{"compound": "Hf4TaW3Si4", "space_group": "I-42m", "system": "under biaxial strain of -2.25% in the (001) plane", "method": "MACE-MPA-0 (machine-learned potential)", "frequency of the lowest Γ-point optical mode (negative values denote imaginary frequencies) [cm⁻¹]": -73.35}
{"compound": "SrRhF6", "space_group": "R-3", "method": "r2SCAN", "frequency of the lowest Γ-point optical mode (negative values denote imaginary frequencies) [cm⁻¹]": 97.46}
{"compound": "YIn", "space_group": "Cmcm", "method": "HSE06", "remark": "doubtful: it relaxed to a cell whose proportions differ from the given one's by over 8%", "frequency of the lowest Γ-point optical mode (negative values denote imaginary frequencies) [cm⁻¹]": 59.38}
{"compound": "Mg2SSe", "space_group": "I-42d", "method": "PBEsol", "frequency of the lowest Γ-point optical mode (negative values denote imaginary frequencies) [cm⁻¹]": 86.02, "mean phonon thermal conductivity κph at a temperature of 300 K [W/mK]": 10.37, "lattice contribution to the thermal conductivity normal to the c axis at room temperature [W/mK]": 10.34, "phonon thermal conductivity along the c-axis at room temperature [W/mK]": 10.43, "orientation-averaged phonon thermal conductivity at room temperature for isotopically pure material [W/mK]": 10.80}